Computed values

Within r2SCAN with HSE06 band edges, a magnesium monovacancy in Mg3Nb2O8 in Cmce (at (0.25, 0.13, 0.25) on a 8e lattice site) is found to have a unpaired electrons (charge +3) of 1, a unpaired electrons (charge +2) of 0.00, a unpaired electrons (charge +1) of 1, a unpaired electrons (charge 0) of 0.00, a unpaired electrons (charge -1) of 1 and a unpaired electrons (charge -2) of 0.00.
A sodium monovacancy in KNaTe in Pnma was studied in r2SCAN+rVV10 with HSE06 band edges (remark: further charges may be stable), where its unpaired electrons (charge 0) equals 1 and its unpaired electrons (charge -1) equals 0.00.
S vacancy in InPS4 in I-4 was studied in r2SCAN with HSE06 band edges (remark: further charges may be stable), where its unpaired electrons (charge +2) equals 0.00, its unpaired electrons (charge 0) equals 0.00, its unpaired electrons (charge -1) equals 1 and its unpaired electrons (charge -2) equals 0.00.
Within r2SCAN with HSE06 band edges, nickel replacing zinc in AlNOZn in Pmc2_1 (remark: further charges may be stable) is found to have a unpaired electrons (charge +1) of 3, a unpaired electrons (charge 0) of 2 and a unpaired electrons (charge -1) of 1.
Within r2SCAN with HSE06 band edges, a phosphorus-on-gallium antisite in CuAu-ordered In0.5Ga0.5P in P-4m2 is found to have a unpaired electrons (charge +2) of 0.00, a unpaired electrons (charge +1) of 1, a unpaired electrons (charge 0) of 0.00 and a unpaired electrons (charge -1) of 1.
Within r2SCAN with HSE06 band edges, O vacancy in Ba2InTaO6 in Fm-3m (remark: further charges may be stable) is found to have a unpaired electrons (charge +2) of 0.00, a unpaired electrons (charge +1) of 1, a unpaired electrons (charge 0) of 0.00, a unpaired electrons (charge -1) of 1 and a unpaired electrons (charge -2) of 2.
Nitrogen replacing oxygen in B6HfO18Sr7 in R-3 (18f site, fractional coordinates 0.04, 0.16, 0.38) was studied in r2SCAN with HSE06 band edges, where its unpaired electrons (charge +1) equals 0.00, its unpaired electrons (charge 0) equals 1 and its unpaired electrons (charge -1) equals 0.00.
A selenium-on-germanium antisite in GeMg2Se4 in Pnma was studied in r2SCAN with HSE06 band edges (remark: further charges may be stable), where its unpaired electrons (charge +1) equals 1, its unpaired electrons (charge 0) equals 0.00, its unpaired electrons (charge -1) equals 1 and its unpaired electrons (charge -2) equals 0.00.
H vacancy in C16H12N2O8 in P-1 (site 2i at 0.24 0.62 0.99) was studied in r2SCAN+rVV10 with HSE06 band edges, where its unpaired electrons (charge +1) equals 0.00 and its unpaired electrons (charge 0) equals 1.
Within r2SCAN with HSE06 band edges, an oxygen monovacancy in Cu2La2O2STe in P4mm (remark: further charges may be stable) is found to have a unpaired electrons (charge +2) of 0.00, a unpaired electrons (charge +1) of 1 and a unpaired electrons (charge 0) of 0.00.
Ti vacancy in Bi6Ti3TeO18 in P1 (site 1a at 0.36 0.04 0.78) was studied in r2SCAN with HSE06 band edges, where its unpaired electrons (charge +2) equals 0.00, its unpaired electrons (charge +1) equals 1, its unpaired electrons (charge 0) equals 2, its unpaired electrons (charge -1) equals 1, its unpaired electrons (charge -2) equals 0.00 and its unpaired electrons (charge -4) equals 0.00.
Within r2SCAN+rVV10 with HSE06 band edges, Ag vacancy in AgIn5Se8 in P-42m (remark: further charges may be stable) is found to have a unpaired electrons (charge 0) of 1 and a unpaired electrons (charge -1) of 0.00.